Simulation summary

orthorhombic In32GeBi30Te [Pmm2]
functional: r²SCAN+rVV10
unit-cell volume: 1942 Å³
number of formula units Z: 1